DFT results

We ran r2SCAN+rVV10 with HSE06 band edges on interstitial Cd in zinc-blende CdTe (F-43m) (remark: further charges may be stable) and found that its number of unpaired spins in charge state +2 is 0.00, its number of unpaired spins in charge state +1 is 1 and its number of unpaired spins in charge state 0 is 0.00.
We ran DFT-r2SCAN on RuRhPt6 (P4/mmm) and found that its principal component of the electric field gradient at the ruthenium site is -1.06 ×10²¹ V/m², its EFG asymmetry (Ru) is 0.89, its magnitude of e²qQ/h at the Ru site is 11.8 MHz, its position of the highest-frequency peak in the ruthenium NQR spectrum is 3.19 MHz and its principal component of the electric field gradient at the rhodium site is 0.54 ×10²¹ V/m².
When Y9Mg4Ru (P63/mmc) is calculated with DFT-r2SCAN, the shortest Y–Ru distance is 2.79 Å, the dNN(Mg–Mg) is 3.04 Å and the shortest Y–Mg distance is 3.30 Å.
We ran DFT-r2SCAN on Cu2MgSnS4 (I-42m) (at 300 K) and found that its lattice thermal conductivity (kL) is 5.8 W m⁻¹ K⁻¹, its isotopically pure lattice thermal conductivity is 5.9 W m⁻¹ K⁻¹, its lattice thermal conductivity including grain-boundary scattering (100 nm grains) is 2.6 W m⁻¹ K⁻¹, its thermal diffusivity due to phonons is 3.2 mm²/s, its volumetric heat capacity at constant volume is 1.82 MJ/(m³ K) and its heat-capacity-weighted anharmonic phonon linewidth as a percentage of frequency is 3.4.